Calculated properties

crystal, symmetry, case, theory, result
β-V2N, "P-31m, #162", -, DFT-r2SCAN, rms displacement along one axis at 0 K (V) 0.037 Å; rms displacement along one axis at 0 K (N) 0.048 Å
BeSe(110) with a Hf2Ge(112) overlayer, -, -, r2SCAN+rVV10, shortest distance across 2.27 Å; interface dipole -1.72 eV
AlSnSe2, "I4/mcm, #140", electron carriers, HSE06 with spin–orbit coupling, Seebeck coefficient at 900 K (doping 1e+18 per cm³) -5 μV/K; Seebeck coefficient at 900 K (doping 1e+19 per cm³) -5 μV/K; Seebeck coefficient at 900 K (doping 1e+20 per cm³) -5 μV/K; Seebeck coefficient at 900 K (doping 1e+21 per cm³) -2 μV/K
YAg3In2, C2/m, -, DFT-r2SCAN, permittivity at 633 nm (ε1) -9.7; permittivity at 633 nm (ε2) 18
BiGeSe4, P-1, -, r2SCAN+rVV10, density 5.87 g/cm³; energy above competing phases 34 meV/atom; cohesive energy 3.20 eV/atom
CeRuSn, "C2/m, #12", -, DFT-r2SCAN, reflectance (450 nm) 45 %; reflectance (550 nm) 49 %; reflectance (633 nm) 49 %; reflectance (650 nm) 48 %
Cs2Ge4O7, "P-3m1, #164", -, r2SCAN shifted to the HSE06 gap, refractive index at 589 nm (across c) 1.86; refractive index at 589 nm (along c) 1.81
ScNiIn5, "P4/mmm, #123", -, DFT-r2SCAN, field gradient Vzz (Sc) -0.30 ×10²¹ V/m²; field gradient's asymmetry (Sc) 0.00; quadrupole coupling size (Sc) 1.60 MHz; highest NQR line (Sc) 0.342 MHz